DFT results

Compound  Space group  Functional  Result
InPo  R3m  r2SCAN+rVV10  mean Bader charge (In) 0.46 e; mean Bader charge (Po) -0.46 e
Y2Cu2Ga  Immm  r2SCAN  mean Bader charge (Y) 1.53 e; mean Bader charge (Cu) -1.05 e; mean Bader charge (Ga) -0.96 e
Ca<sub>2</sub>InAl  Fm-3m  r2SCAN  mean Bader charge (Ca) 1.29 e; mean Bader charge (In) -1.34 e; mean Bader charge (Al) -1.24 e
BaMg<sub>3</sub>Ag<sub>2</sub>  P6/mmm  r2SCAN  mean Bader charge (Ba) 1.16 e; mean Bader charge (Mg) 1.10 e; mean Bader charge (Ag) -2.23 e
CaCr(CO3)2  P-1  r2SCAN+U  mean Bader charge (Ca) 1.67 e; mean Bader charge (Cr) 1.56 e; mean Bader charge (C) 2.37 e; mean Bader charge (O) -1.33 e
ZrNbCu  P4/nmm  r2SCAN  mean Bader charge (Zr) 1.09 e; mean Bader charge (Nb) -0.36 e; mean Bader charge (Cu) -0.74 e
Cs<sub>4</sub>Sn<sub>2</sub>Te<sub>7</sub>  C2/c  r2SCAN+rVV10  mean Bader charge (Cs) 0.78 e; mean Bader charge (Sn) 0.78 e; mean Bader charge (Te) -0.67 e
InPaGe<sub>2</sub>O<sub>8</sub>  I-4m2  r2SCAN  mean Bader charge (In) 2.11 e; mean Bader charge (Pa) 3.12 e; mean Bader charge (Ge) 2.47 e; mean Bader charge (O) -1.27 e